Simulation summary

At the the study of a defect in HSE06 (with r2SCAN+rVV10's lattice and size correction) level, S vacancy in GeSeS in Pc shows a HSE06 defect acceptor level above the VBM of 2.04 eV and a HSE06 energy separation between the deepest anion vacancy level and the nearer band edge of 0.56 eV.
At the a hydrogen-like model (on r2SCAN's band mass) level, Mg on the Al site (MgAl) in BiAl2As in I-42d (remark: a hydrogen-like estimate) shows a HSE06 defect acceptor level above the VBM of 0.03 eV and a min(ET − EV, EC − ET) for the deepest defect level in HSE06 of 0.03 eV.
At the a hydrogen-like model (on r2SCAN's band mass) level, a P vacancy defect (VP) in CuGeSiP3 in Cm (remark: a hydrogen-like estimate) shows a HSE06 defect acceptor level above the VBM of 0.05 eV and a HSE06 energy separation between the deepest anion vacancy level and the nearer band edge of 0.05 eV.
According to the study of a defect in HSE06 (with r2SCAN's lattice and size correction), Sb on the Ge site (SbGe) in Ca2Ge7O16 in P-4b2 has a HSE06 defect acceptor level above the VBM of 3.82 eV, a min(ET − EV, EC − ET) for the deepest defect level in HSE06 of 1.28 eV and a HSE06 dopant donor ionization energy EC − ED of 1.28 eV.